DFT results

Cu4AuIn in F-43m | r2SCAN | elastic constant C11 164 GPa | elastic constant C12 119 GPa | elastic constant C44 37.7 GPa
BaMg2AuGe in I4mm | r2SCAN | imaginary part of the interband dielectric function at 0.5 eV 13 | imaginary part of the interband dielectric function at 0.75 eV 18 | imaginary part of the interband dielectric function at 1 eV 11 | imaginary part of the interband dielectric function at 1.25 eV 12 | imaginary part of the interband dielectric function at 1.5 eV 14 | imaginary part of the interband dielectric function at 2 eV 26
monoclinic ZnPdGaO4 (zinc palladium gallium oxide) in C2/m, 300 K | r2SCAN | phonon thermal conductivity along the a axis 9.3 W/(m·K) | κ_lat (b axis) 8.5 W/(m·K) | κL along c 8.5 W/(m·K)
CaFe2O4-type CaGa2O4, free carriers (electrons) | r2SCAN + spin-orbit coupling | Seebeck coefficient at 900 K and a carrier concentration of 1e+18 cm⁻³ -493 μV/K | Seebeck coefficient at 900 K and a carrier concentration of 1e+19 cm⁻³ -298 μV/K | Seebeck coefficient at 900 K and a carrier concentration of 1e+20 cm⁻³ -125 μV/K
SrNiF6 in R-3m, at 4 GPa | HSE06+BSE | energy of the first bright exciton 2.901 eV
Ni3Sn4(001)/ThOS(001) junction | r2SCAN+rVV10 (remark: this method failed a lab check: work of separation) | work of separation (WoS) 0.848 J m-2
triclinic Cu2SSe3SnZn in P1, uniaxial strain ε = -1.5% along [001] | r2SCAN | computed band gap 0.19 eV [measured: Cu2ZnSn(S0.25Se0.75)4 (alloy, kesterite, I-4): optical gap = 1.1 eV (film, solar cell absorber, S/(S+Se) ratio by EDS, external quantum efficiency)]
tetragonal Cs3CoBr5 (cesium cobalt bromide) in I4/mcm | HSE06 | high-frequency dielectric constant 2.87 | index of refraction 1.69 | birefringence Δn 0.008 | reflectivity below the band gap 0.066 | electronic polarisability 31.1 Å³ per formula unit
Zn6Ga12Sn in R-3m | r2SCAN | mean atomic volume 18.1 Å³ per atom
tetragonal VPd8 intermetallic in I4/mmm | r2SCAN | B 179 GPa
Ba2TaSnO6 in P4/mmm, -1.5% uniaxial strain along [110] | HSE06 | mean atomic volume 14.4 Å³ per atom
Ni2In3Bi in Fmm2, on the lattice of Ag2In3Bi | WC | density of states within about 0.2 eV of the Fermi energy 0.661 states/eV per atom
orthorhombic La3PdSi2 (lanthanum palladium silicide) in Pnma | r2SCAN | mean atomic volume 27.0 Å³ per atom
Ca3Y2As3 in P63/mcm | r2SCAN | net magnetization 0.00 Bohr magnetons per atom
La2Au4GaGe3 in P-4m2 | r2SCAN | gallium 4s occupation number per atom 1.3 | centre of gravity of the occupied Ga 4s states with respect to the Fermi energy -6.43 eV | gallium 4p occupation number per atom 2.2 | centre of gravity of the occupied Ga 4p states with respect to the Fermi energy -3.44 eV | germanium 4s occupation number per atom 1.5 | centre of gravity of the occupied Ge 4s states with respect to the Fermi energy -8.87 eV
orthorhombic CS2 in Pbcn, pressure: 0.5 GPa | rVV10 (remark: doubtful) | electron band mass 1.15 m_e
natisite-type GeNa2O5Ti, (101) surface plane, half a plane of Na termination above 2 O | r2SCAN | surface energy per unit area 0.72 J m-2
trigonal In2VTe4 (indium vanadium telluride) in P-3m1 | r2SCAN+rVV10 and PBEsol+U | maximum polar LO phonon wavenumber 219 cm^-1
tetragonal SrCaF4 (strontium calcium fluoride) in P4/mmm, 300 K | r2SCAN | phonon frequency below which 50% of the heat is carried for a grain size of 100 nm 105 cm^-1 | phonon frequency below which 90% of the heat is carried for a grain size of 100 nm 261 cm^-1
Cd(IO3)F in P212121 | r2SCAN | formation enthalpy -1.09 eV/atom
triclinic C18H22Br4Hg2S2 in P-1 | r2SCAN+rVV10 | elastic constant C45 1.2 GPa | elastic constant C46 -0.9 GPa | elastic constant C56 4.4 GPa
tetragonal CaYBi intermetallic in I4/mmm | r2SCAN+rVV10 | imaginary part of the interband dielectric function at 3 eV 13 | imaginary part of the interband dielectric function at 5 eV 9.0
Sb2Te3(0001)/PbO(100) junction | r2SCAN+rVV10 | work of separation (WoS) 0.33 J m-2 | shortest interatomic distance across the interface 3.85 Å | interface dipole (ID) 0.25 eV
CaCuSn2 in Cmcm | r2SCAN | imaginary part of the interband dielectric function at 3 eV 18 | imaginary part of the interband dielectric function at 5 eV 6.1
orthorhombic Y2Ni2In intermetallic in Cmmm | r2SCAN | imaginary part of the interband dielectric function at 0.5 eV 61 | imaginary part of the interband dielectric function at 0.75 eV 46 | imaginary part of the interband dielectric function at 1 eV 26 | imaginary part of the interband dielectric function at 1.25 eV 22 | imaginary part of the interband dielectric function at 1.5 eV 22 | imaginary part of the interband dielectric function at 2 eV 15
trigonal Pb2CaS3 (lead calcium sulfide) in P-3m1 | PBEsol | Debye temperature from elastic constants 266.3 K
BaLaSn3 in Cmcm | r2SCAN | barium 5p occupation number per atom 6.0 | centre of gravity of the occupied Ba 5p states with respect to the Fermi energy -14.21 eV | lanthanum 5d occupation number per atom 2.1 | centre of gravity of the occupied La 5d states with respect to the Fermi energy -1.88 eV | lanthanum 4f occupation number per atom 0.1 | centre of gravity of the occupied La 4f states with respect to the Fermi energy -1.38 eV
orthorhombic BrI in Cmcm | r2SCAN+rVV10 | average Bader charge of I 0.23 e | average Bader charge of Br -0.23 e
Fm-3m Al(100) on Pnma LaYO3(100) | r2SCAN+rVV10 with HSE06 band edges (remark: this method failed a lab check: a barrier's change between two metals on one substrate) | n-type Schottky barrier 1.74 eV | p-type Schottky barrier 4.62 eV
Cu2InAlS4 in I-42m, -3% uniaxial strain along [001] | PET-OMAD-S (machine-learned potential) (remark: without LO-TO splitting) | highest Γ-point phonon frequency 443 cm^-1
a-Y2O3, interstitial O (O_i) | HSE06 (remark: this method failed its lab check; a learned potential made the glass; the carrier often lies away from the defect) | site-to-site standard deviation of the ε(+1/0) transition level relative to the valence band maximum 0.33 eV
Ni4B3/6H-SiC(0001) Schottky contact | r2SCAN | interfacial energy γ 1.63 J m-2